DFT results

Formula & Space group & Method & Result \\
\hline
3R-copper indium oxide & - & GGA-PBEsol & cell volume V (hexagonal axes, 12 atoms) 163.8 Å³ \\
Pb3Zn4Se7 & Cm & PET-OMAD-S (machine-learned potential) & unit cell volume (Z = 2) 778.5 Å³; volume per atom 27.80 Å³ \\